compound  space group  case  theory  remark  formation energy [eV atom⁻¹]
NbxNi1−xB (x = 0.5)  Cmcm  substitutionally disordered alloy  r²SCAN  The cell didn't keep the structure that is given, since its atoms lie 0.28 Å (rms) from their sites, so its values are those of a distorted form  -0.38